{"formula": "CoPd", "sg": "Cmmm", "xc": "DFT-r2SCAN", "energy above the convex hull [meV per atom]": 75, "E_coh per atom [eV per atom]": 4.36, "density of states at the Fermi energy [per eV per atom]": 0.93, "γ_bare [mJ/(mol K²)]": 4.38, "calculated density [g/cm³]": 10.4}
{"formula": "Hf₄O", "sg": "Cmce", "xc": "DFT-r2SCAN", "energy above the convex hull [meV per atom]": 8, "E_coh per atom [eV per atom]": 6.83, "density of states at the Fermi energy [per eV per atom]": 0.43, "γ_bare [mJ/(mol K²)]": 5.10, "calculated density [g/cm³]": 13.29, "formation energy with SOC [eV per atom]": -1.176}
{"formula": "ordered MgSe₀.₅S₀.₅", "sg": "R3̄m", "xc": "DFT-r2SCAN", "50 K vibrational entropy [J/(mol K)]": 3.4, "100 K vibrational entropy [J/(mol K)]": 15.8, "200 K vibrational entropy [J/(mol K)]": 40.4, "298 K vibrational entropy [J/(mol K)]": 58.0, "600 K vibrational entropy [J/(mol K)]": 91.4, "1000 K vibrational entropy [J/(mol K)]": 116.6}
{"formula": "Cu₄SnSb", "sg": "F4̄3m", "xc": "DFT-r2SCAN", "energy above the convex hull [meV per atom]": 167, "E_coh per atom [eV per atom]": 3.40, "density of states at the Fermi energy [per eV per atom]": 0.28, "γ_bare [mJ/(mol K²)]": 3.96, "calculated density [g/cm³]": 8.77, "formation energy with SOC [eV per atom]": 0.165}
{"formula": "Sn₂Te₅", "sg": "C2/m", "xc": "r2SCAN+rVV10, harmonic", "upper edge divided by lower edge of the lowest-frequency gap in the r2SCAN phonon spectrum (set to 1 without a gap)": 1.05, "zero-point energy (ZPE) calculated with r2SCAN [meV per atom]": 16.6, "r²SCAN-calculated S_vib at 298 K [J/(mol K)]": 351.4}
{"formula": "PtTiTe₃S", "sg": "P3m1", "xc": "PBEsol+DMFT", "Sommerfeld constant [mJ/(mol K²)]": 14.532}
{"formula": "AgCoCr₄Se₈", "sg": "F4̄3m", "xc": "DFT-r2SCAN", "50 K vibrational entropy [J/(mol K)]": 48, "100 K vibrational entropy [J/(mol K)]": 155, "200 K vibrational entropy [J/(mol K)]": 342, "298 K vibrational entropy [J/(mol K)]": 468, "600 K vibrational entropy [J/(mol K)]": 704, "1000 K vibrational entropy [J/(mol K)]": 881}
{"formula": "CoGaAl2", "sg": "Cmcm", "case": "-3% biaxial strain in the (010) plane", "xc": "PBEsol+DMFT", "Sommerfeld constant [mJ/(mol K²)]": 3.468}